{"compound": "orthorhombic InRh2Si", "space_group": "#63", "method": "r²SCAN", "unscreened Drude plasma energy [eV]": 4.51, "minimum unscreened plasma energy over polarizations [eV]": 3.19, "energy of the lowest plasmon mode [eV]": 18.89, "solar absorptance αs (opaque) [%]": 48, "fraction of daylight transmitted by a 10-nm-thick film [%]": 35, "spectral width of the hyperbolic regime [eV]": 0.00}
{"compound": "ErZnTl", "space_group": "P63/mmc", "method": "r²SCAN", "unscreened Drude plasma energy [eV]": 3.93, "minimum unscreened plasma energy over polarizations [eV]": 2.80, "energy of the lowest plasmon mode [eV]": 11.97, "negative of the ratio of the real to the imaginary part of the permittivity at 633 nm": 0.22, "solar absorptance αs (opaque) [%]": 42, "fraction of daylight transmitted by a 10-nm-thick film [%]": 29}
{"compound": "tetragonal ordered Mg0.2Zn0.8Au", "space_group": "#123", "method": "r²SCAN", "unscreened Drude plasma energy [eV]": 8.61, "minimum unscreened plasma energy over polarizations [eV]": 7.66, "negative of the ratio of the real to the imaginary part of the permittivity at 633 nm": 1.1, "solar absorptance αs (opaque) [%]": 18, "fraction of daylight transmitted by a 10-nm-thick film [%]": 23, "spectral width of the hyperbolic regime [eV]": 0.00}
{"compound": "tetragonal Ru4Sn6Y", "space_group": "#121", "method": "r²SCAN", "unscreened Drude plasma energy [eV]": 1.41, "energy of the lowest plasmon mode [eV]": 16.03, "solar absorptance αs (opaque) [%]": 53, "fraction of daylight transmitted by a 10-nm-thick film [%]": 25, "spectral width of the hyperbolic regime [eV]": 0.00, "mean imaginary part of the interband dielectric function from 800 to 2500 nm": 16}
{"compound": "orthorhombic AlPt2Rh", "space_group": "#65", "method": "r²SCAN", "unscreened Drude plasma energy [eV]": 6.12, "minimum unscreened plasma energy over polarizations [eV]": 5.28, "energy of the lowest plasmon mode [eV]": 14.55, "negative of the ratio of the real to the imaginary part of the permittivity at 633 nm": 0.27, "solar absorptance αs (opaque) [%]": 33, "fraction of daylight transmitted by a 10-nm-thick film [%]": 21}
{"compound": "tetragonal Ag2LaZn4", "space_group": "#139", "method": "r²SCAN", "unscreened Drude plasma energy [eV]": 4.81, "minimum unscreened plasma energy over polarizations [eV]": 4.44, "energy of the lowest plasmon mode [eV]": 11.38, "negative of the ratio of the real to the imaginary part of the permittivity at 633 nm": 0.19, "solar absorptance αs (opaque) [%]": 35, "fraction of daylight transmitted by a 10-nm-thick film [%]": 16}
{"compound": "monoclinic PdSSe2Y4", "space_group": "#10", "method": "r²SCAN", "unscreened Drude plasma energy [eV]": 2.93, "minimum unscreened plasma energy over polarizations [eV]": 2.58, "energy of the lowest plasmon mode [eV]": 12.67, "solar absorptance αs (opaque) [%]": 54, "fraction of daylight transmitted by a 10-nm-thick film [%]": 53, "spectral width of the hyperbolic regime [eV]": 0.00}
{"compound": "triclinic AsAuSe", "space_group": "#1", "method": "r²SCAN", "unscreened Drude plasma energy [eV]": 4.70, "minimum unscreened plasma energy over polarizations [eV]": 1.46, "energy of the lowest plasmon mode [eV]": 16.74, "solar absorptance αs (opaque) [%]": 50, "spectral width of the hyperbolic regime [eV]": 1.69}
{"compound": "hexagonal CaRh3Zn2", "space_group": "#191", "method": "r²SCAN", "unscreened Drude plasma energy [eV]": 3.85, "minimum unscreened plasma energy over polarizations [eV]": 3.70, "energy of the lowest plasmon mode [eV]": 12.05, "negative of the ratio of the real to the imaginary part of the permittivity at 633 nm": 0.75, "solar absorptance αs (opaque) [%]": 31, "fraction of daylight transmitted by a 10-nm-thick film [%]": 26}
{"compound": "EuMn4Al8", "space_group": "I4/mmm", "method": "r²SCAN", "unscreened Drude plasma energy [eV]": 3.65, "energy of the lowest plasmon mode [eV]": 16.21, "solar absorptance αs (opaque) [%]": 42, "fraction of daylight transmitted by a 10-nm-thick film [%]": 28, "spectral width of the hyperbolic regime [eV]": 0.00, "mean imaginary part of the interband dielectric function from 800 to 2500 nm": 40}
{"compound": "Hg2Cd", "space_group": "I4/mmm", "method": "r²SCAN", "unscreened Drude plasma energy [eV]": 7.80, "minimum unscreened plasma energy over polarizations [eV]": 7.36, "energy of the lowest plasmon mode [eV]": 6.73, "negative of the ratio of the real to the imaginary part of the permittivity at 633 nm": 1.6, "solar absorptance αs (opaque) [%]": 21, "fraction of daylight transmitted by a 10-nm-thick film [%]": 29}
{"compound": "Mg6GaSn2", "space_group": "Immm", "method": "r²SCAN", "unscreened Drude plasma energy [eV]": 3.69, "minimum unscreened plasma energy over polarizations [eV]": 3.62, "energy of the lowest plasmon mode [eV]": 1.11, "width of the transparent region above the plasmon frequency [eV]": 0.00, "solar absorptance αs (opaque) [%]": 52, "fraction of daylight transmitted by a 10-nm-thick film [%]": 21}